Computed values

formula & space group & method & remark & net magnetisation per formula unit [Bohr magnetons] \\
\hline
ferrous oxide & P1̄, No. 2 & r²SCAN+U & the magnetic order is undecided & 0.2 \\
Li2LaP2 & I4/mmm & r2SCAN meta-GGA & - & 0.00 \\
Zr₅ZnIn₃ & P6₃/mcm, No. 193 & r2SCAN meta-GGA & - & 0.00 \\
CrFe2Ir9 & P-3m1 & r2SCAN meta-GGA & doubtful: two programs disagree under PBEsol; another spin order may be lower & 8.38 \\
RbHg₂Cd₂As₃ & Pmmm, No. 47 & r²SCAN+rVV10 & - & 0.00 \\
CoInTeO₅ & P1, No. 1 & r²SCAN+U+rVV10 & - & 0.00 \\
FeWSn₂ & P2₁, No. 4 & DFT (PBEsol) & another spin order may be lower & 2.07 \\
V₂Zn₅Fe & C222, No. 21 & r2SCAN meta-GGA & doubtful: two programs disagree under PBEsol; another spin order may be lower & 4.47 \\
Ca₃C₃S & Cm, No. 8 & r2SCAN meta-GGA & - & 0.00 \\
VNiP & F4̄3m, No. 216 & DFT (PBEsol) & another spin order may be lower & 1.74 \\
In(TeO₃)Br & P2₁/c, No. 14 & HSE06+D3 & - & 0.00 \\
HfFe3Ag2As4 & P21/m & r²SCAN+rVV10 & - & 1.5 \\
ZnBiSb & P4₁2₁2, No. 92 & r²SCAN+rVV10 & - & 0.00 \\
CaEr₂Se₄ & P2/m, No. 10 & r²SCAN+rVV10 & 4f moments left out & 0.00 \\
Pb₂(VO)₃(SeO₃)₅ & Pnma, No. 62 & r²SCAN+U & in its own antiferromagnetic order & 0.00 \\
Li6FeCl8 & Fm-3m & r2SCAN meta-GGA & - & 0.00 \\